First-principles data

Within r2SCAN+rVV10, amorphous Ge38As28Se34 (remark: a learned potential made the glass; this method failed its lab check; its conductivities tend to be low) is found to have an Allen-Feldman thermal conductivity at 300 K of 0.202 W m-1 K-1 and an α(300 K) of 0.134 mm²/s.